1. Ta3Se (Pm-3n): DFT (r2SCAN) conventional cell volume 137.2 Å³, number of atoms in the cell 8
2. NaCoO2 (P63mc): r2SCAN+U conventional cell volume 75.04 Å³, number of formula units Z 2
3. In2BPAs2 (Imm2): DFT (r2SCAN) conventional cell volume (Z = 2) 264.9 Å³
4. Rh4As4Se3S (R3): DFT (r2SCAN) conventional cell volume (hexagonal axes, 36 atoms) 626.0 Å³, volume per atom 17.39 Å³
5. CoNi7 (Fm-3m): DFT (r2SCAN) conventional cell volume 338.5 Å³, number of formula units Z 4, volume per atom 10.58 Å³
6. Ga3AlP2As2 (Cm): DFT (PBEsol) conventional cell volume 342.5 Å³, number of formula units Z 2, volume per atom 21.41 Å³
7. Sn3N4 (P31c): DFT (LDA) conventional cell volume (28 atoms) 463.6 Å³
8. Na3Ho2ErS6 (C2/m): DFT (r2SCAN) conventional cell volume 534.2 Å³, number of formula units Z 2, volume per atom 22.26 Å³
9. Ta2Pt3 (I4/mmm): PET-OMat-S (machine-learned potential) conventional cell volume (10 atoms) 163.1 Å³
10. WAg2Cu (Pmmm): PET-MAD-S 1.6 (machine-learned potential) conventional cell volume (4 atoms) 61.62 Å³, volume per atom 15.41 Å³
11. Au3Zn (R-3m): PET-OMat-S (machine-learned potential) conventional cell volume (hexagonal axes, Z = 3) 207.4 Å³
12. LuAlN2 (I41/amd): PET-OMat-S (machine-learned potential) conventional cell volume 180.0 Å³, number of formula units Z 4
13. BiCu3Ni4O12 (Im-3): r2SCAN+U conventional cell volume (40 atoms) 378.4 Å³
14. RbHg2InTe4 (I222): PET-MAD-S 1.6 (machine-learned potential) conventional cell volume 635.1 Å³, number of formula units Z 2
15. Sr2Li2CoO2S2 (I4/mmm): DFT (r2SCAN) (remark: doubtful: the cell isn't fully relaxed) conventional cell volume 290.4 Å³, number of formula units Z 2
16. SnBr2 (C2/m): rVV10 conventional cell volume 576.7 Å³, number of atoms in the cell 18
17. Li2SnGeS4 (I-42m): r2SCAN+rVV10 conventional cell volume 321.3 Å³, number of formula units Z 2
18. Ba2Te7O16 (Cm): DFT (r2SCAN) conventional cell volume (Z = 2) 978.5 Å³
19. Li18Ga5Si3 (P3m1): PET-OMat-S (machine-learned potential) conventional cell volume (Z = 1) 410.5 Å³
20. Ti (Fm-3m): rSCAN conventional cell volume (4 atoms) 68.57 Å³
21. Ag6BiPO8 (R3): DFT (r2SCAN) conventional cell volume (hexagonal axes) 707.0 Å³, number of formula units Z 3, volume per atom 14.73 Å³
22. CsIn2Te4 (C2/m): r2SCAN+rVV10 conventional cell volume 1090 Å³, number of atoms in the cell 28
23. AlAsSiSe (P3m1): MACE-MPA-0+D3(BJ) (machine-learned potential) conventional cell volume 95.21 Å³, number of atoms in the cell 4
24. RuAl2B6 (R-3m): DFT (r2SCAN) conventional cell volume (hexagonal axes) 229.2 Å³, number of formula units Z 3